| Crystal | Symmetry | Functional | Result |
|---|---|---|---|
| Ni20Y6P13 | P-6 | r2SCAN | atomic volume 13 A^3/atom |
| Sr7Pd2Ag2 | Imm2 | r2SCAN | energy width ΔE of the hyperbolic window 0.00 eV; absorptive part ε2 of the interband dielectric function averaged from 800 to 2500 nm 31 |